First-principles data

With HSE06 hybrid DFT, we obtain for a Mn substitutional on Al in AlN (aluminum nitride) a total magnetisation (charge state +2) of 2 μB, a total magnetisation (charge state +1) of 3 μB, a total magnetisation (charge state 0) of 4 μB and a total magnetisation (charge state -1) of 5 μB.

Calculations on a pair made of a Li substitutional on Zn and a Zn monovacancy in InGaZnO4 (IGZO) (P2/m, no. 10) (long-range-ordered alloy) with HSE06 hybrid DFT (remark: the host may rearrange around Li_Zn–v_Zn(0)) yield a total magnetisation (charge state 0) of 1 μB.

Calculations on a pair made of a F substitutional on O and a Sn monovacancy in rutile tin dioxide (P4_2/mnm, no. 136) with HSE06 hybrid DFT (remark: the host may rearrange around F_O–v_Sn(+1); F_O–v_Sn can rearrange into a lower defect) yield a total magnetisation (charge state +1) of 2 μB.

Calculations on a pair made of a Be substitutional on Ga and a N substitutional on O in beta-gallium(III) oxide (C2/m, no. 12) with HSE06 hybrid DFT (remark: Be_Ga–N_O(+1) is lower with its parts further apart) yield a total magnetisation (charge state +1) of 1 μB.

Calculations on an O substitutional on N in GaN (gallium nitride) with HSE06 hybrid DFT yield a total magnetisation (charge state +1) of 0 μB.

With HSE06 hybrid DFT, we obtain for a pair made of a S substitutional on O and an interstitial N atom in monoclinic hafnia (P2_1/c, no. 14) (remark: S_O–N_i(+6) may not be converged; S_O–N_i can rearrange into a lower defect; a level of S_O–N_i may be missing) a total magnetisation (charge state +6) of 1 μB.

With HSE06 hybrid DFT, we obtain for a pair made of a C substitutional on O and a Zr substitutional on Si in α-quartz silica (remark: C_O–Zr_Si(-1) has rearranged away from the named sites) a total magnetisation (charge state -1) of 1 μB.

Calculations on a pair made of a Mg substitutional on Zr and an interstitial F atom in monoclinic zirconium dioxide (P2_1/c, no. 14) with HSE06 hybrid DFT (remark: Mg_Zr–F_i(-1) can rearrange into a lower defect; Mg_Zr–F_i can rearrange into a lower defect) yield a total magnetisation (charge state -1) of 0 μB.

Calculations on C on O's site next to W on In's site in bixbyite In2O3 (Ia-3) with HSE06 hybrid DFT (remark: C_O–W_In(+7) has rearranged away from the named sites; the host may rearrange around C_O–W_In(+7); C_O–W_In(+7) may not be converged; a level of C_O–W_In may be missing) yield a total magnetisation (charge state +7) of 0 μB.

With HSE06 hybrid DFT, we obtain for a pair made of a F substitutional on O and a Ge monovacancy in α-quartz germania (P3_121, no. 152) (remark: a lower state of F_O–v_Ge(+2) may be missing; F_O–v_Ge can rearrange into a lower defect) a total magnetisation (charge state +2) of 1 μB.